First-principles data

Task: estimate the r2SCAN result for GaZnCoMn (space group I-42m, tetragonal).
Answer: bare plasma frequency ωpl 3.30 eV, vF,rms 4.00 ×10⁵ m/s, interconnect figure of merit ρλ 20.6 ×10⁻¹⁶ Ω m², lowest Drude plasma frequency 2.80 eV, maximum plasma frequency 3.53 eV and product of bulk resistivity and mean free path (ρ0λ) along the optimal axis 18.9 ×10⁻¹⁶ Ω m²

Q: What does r2SCAN+rVV10 give for IrPtTe4 (space group P2/m, monoclinic)?
A: The bare plasma frequency ωpl is 4.10 eV, the vF,rms is 8.13 ×10⁵ m/s, the interconnect figure of merit ρλ is 25.5 ×10⁻¹⁶ Ω m², the lowest Drude plasma frequency is 3.29 eV, the maximum plasma frequency is 4.50 eV and the product of bulk resistivity and mean free path (ρ0λ) along the optimal axis is 21.2 ×10⁻¹⁶ Ω m².

Task: estimate the r2SCAN+rVV10 result for CuSr2As2 (space group C2/m, monoclinic).
Answer: bare plasma frequency ωpl 0.38 eV, vF,rms 2.13 ×10⁵ m/s, interconnect figure of merit ρλ 883 ×10⁻¹⁶ Ω m², lowest Drude plasma frequency 0.23 eV, maximum plasma frequency 0.53 eV and product of bulk resistivity and mean free path (ρ0λ) along the optimal axis 507 ×10⁻¹⁶ Ω m²

Q: What does r2SCAN give for SnCu5P (space group P4/mmm, tetragonal)?
A: The bare plasma frequency ωpl is 5.61 eV, the vF,rms is 8.19 ×10⁵ m/s, the interconnect figure of merit ρλ is 13.5 ×10⁻¹⁶ Ω m², the lowest Drude plasma frequency is 5.10 eV, the maximum plasma frequency is 5.85 eV and the product of bulk resistivity and mean free path (ρ0λ) along the optimal axis is 12.9 ×10⁻¹⁶ Ω m².